crystal; symmetry; functional; result
IrSi; P2₁3; r2SCAN; "volume of the unit cell (8 atoms) 106.5 Å³; volume per atom 13.31 Å³"
InRb₃As₂; R3̄m; r²SCAN+rVV10; "volume of the unit cell (hexagonal axes) 750.2 Å³; number of formula units Z 3"
Ca2Pd2Ag; C2/m; optPBE-vdW; volume of the unit cell (Z = 2) 224.0 Å³
Ti₂CO; R3̄m; PBE; "volume of the unit cell (hexagonal axes) 121.4 Å³; number of formula units Z 3"